crystal & symmetry & functional & linear specific heat coefficient at the r2SCAN level [mJ/(mol K²)] \\
\hline
Cu3Ga10Tl2 & I4/mmm, tetragonal & r2SCAN with the coupling to phonons & 19.00 \\